crystal & symmetry & theory & total spin moment per formula unit [μB] \\
\hline
Cd4AsSe2Cl & Pmn21 & r²SCAN & 0.00 \\